First-principles data

Pd-doped AuIn2 (Pd on 3/7 Au sites) by r2SCAN → volume change on forming from the elements -0.945 %, heat of formation -0.394 eV/atom, energy above competing phases -0.0033 eV/atom